## Zr2Si2SbTe (P2_1/m)
r²SCAN results
cell volume (Z = 2): 249.8 Å³
volume per atom: 20.82 Å³

## Ag2HfCl6 (R-3)
vdW-DF3-opt1 results
cell volume (hexagonal axes): 630.7 Å³
number of atoms in the cell: 27
volume per atom: 23.36 Å³

## gadolinium orthogallate (C2/m)
PBE results
cell volume (20 atoms): 267.1 Å³

## Bi3Ga2RhO9 (P-3)
HSE06+D3 results
cell volume: 423.9 Å³
number of atoms in the cell: 30
volume per atom: 14.13 Å³

## CsLi2Tl2Sn2 (R-3m)
r²SCAN results
cell volume (hexagonal axes, 21 atoms): 647.6 Å³
volume per atom: 30.84 Å³

## CaMo2O4 (I4_1/amd)
BEEF-vdW results
cell volume: 345.6 Å³
number of atoms in the cell: 28
volume per atom: 12.34 Å³

## MnFe3 (P2/m)
MEAM (force field) results
cell volume: 47.43 Å³
number of atoms in the cell: 4

## Cu4BrCl3 (P-43m)
LDA results
cell volume: 150.6 Å³
number of formula units Z: 1

## brannerite-type thorium titanate
r2SCAN+rVV10 results
cell volume (18 atoms): 230.0 Å³

## Mg3B2O2 (R-3m)
PBE results
cell volume (hexagonal axes): 203.9 Å³
number of formula units Z: 3

## ZrSi3O8 (P3m1)
PBE+U results
cell volume (12 atoms): 245.4 Å³

## CaNi3SiB (P6/mmm)
r²SCAN results
cell volume: 149.5 Å³
number of formula units Z: 2
volume per atom: 12.46 Å³